DFT results

IrCu8 intermetallic in I4/mmm, no. 139; PET-OMat-S (machine-learned potential); lowest Γ-point phonon frequency excluding acoustic modes (imaginary reported as negative): 117.5 cm⁻¹